Calculated properties

Zn7P10 (Fdd2) | DFT (r2SCAN) | lattice vibrational free energy at 50 K: 43 meV/atom | lattice vibrational free energy at 100 K: 40 meV/atom | lattice vibrational free energy at 200 K: 25 meV/atom | lattice vibrational free energy at 298 K: 0.0 meV/atom | lattice vibrational free energy at 600 K: -117 meV/atom | lattice vibrational free energy at 1000 K: -330 meV/atom
Na3CoF7 (Cm) | r2SCAN+U | CBM effective mass: 19.00 mₑ
MgGaMoO4 (Imma), at 600 K | r2SCAN+U | Λ_median of heat-carrying phonons: 64 nm | median speed of heat-carrying phonons: 3.7 km/s | median relaxation time τ of the heat carriers: 14 ps
Sr2In7 (P-3m1) | DFT (r2SCAN) | DOS at the Fermi level: 0.43 per eV per atom